Calculated properties

Within optB86b-vdW, Na₂Ba₆Pd intermetallic (Fm3̄m, No. 225) is found to have a total magnetic moment per atom of 0.00 μ_B/atom.